DFT results

At the r2SCAN+U+rVV10 level, V₂WI₁₂ (vanadium tungsten iodide) [C2/m] shows an E_hull of 80 meV atom⁻¹, a DOS(E_F) of 0.42 per eV per atom, a bare linear specific-heat coefficient γ_b of 14.8 mJ/(mol K²), a crystallographic density D_x of 5.65 g/cc and a Fermi-level density of states g(E_F) in the presence of SOC of 0.40 per eV per atom.

According to r²SCAN, Au4GeBi2 [P21/m] has an E_hull of 66 meV atom⁻¹, a cohesive energy per atom of 3.10 eV/atom, a DOS(E_F) of 0.36 per eV per atom, a bare linear specific-heat coefficient γ_b of 5.88 mJ/(mol K²), a crystallographic density D_x of 13.21 g/cc and a formation enthalpy with spin-orbit coupling of 0.082 eV/atom.